Calculated properties

Within AM05, NiW$_{7}$ (space group Im-3m) is found to have a density of states N(E) averaged over approximately E$_{F}$ ± 0.2 eV of 0.691 states/eV per atom. VScY$_{2}$O$_{6}$ (space group R3) was studied in r²SCAN+U, where its mean Bader effective charge Q$_{B}$ of Y equals 2.22 e, its mean Bader effective charge Q$_{B}$ of Sc equals 2.07 e, its mean Bader effective charge Q$_{B}$ of V equals 1.95 e and its mean Bader effective charge Q$_{B}$ of O equals -1.41 e.